DFT results

r²SCAN gives Pd3Au2Ga8 in Cmmm a N(EF) of 0.29 per eV per atom.
r²SCAN gives Se4Ta3 in #12 a N(EF) of 0.42 per eV per atom.
r²SCAN gives Al16Pt7Zr6 in #225 a N(EF) of 0.33 per eV per atom.
r²SCAN gives AgAuTi4 in #123 a N(EF) of 0.43 per eV per atom.
r²SCAN predicts that MgNiZnZr in #216 has a N(EF) of 0.48 per eV per atom.
r²SCAN gives In3MgPd2 in #63 a N(EF) of 0.22 per eV per atom.
r²SCAN predicts that manganese aluminium boride (Mn2AlB2) in #127 has a N(EF) of 0.15 per eV per atom.
r²SCAN predicts that Au2Ir2Mg7 in #2 has a N(EF) of 0.38 per eV per atom.